crystal & symmetry & functional & result \\
\hline
Ga3AlAs3Sb & Amm2 & r2SCAN+D4 & volume of the conventional unit cell 383.9 Å³; number of formula units Z 2; volume per atom 23.99 Å³ \\
Ag2Li2OI2 & I4/mmm & PBEsol & cell volume V 288.6 Å³; number of atoms in the cell 14; volume per atom 20.61 Å³ \\
Ta₄Nb₄Ru & #139 & PET-OMat-S (machine-learned potential) & cell volume V 319.3 Å³; number of atoms in the cell 18; volume per atom 17.74 Å³ \\
In4AlP4Sb & Imm2 & PBEsol & volume of the unit cell 518.0 Å³; number of formula units Z 2 \\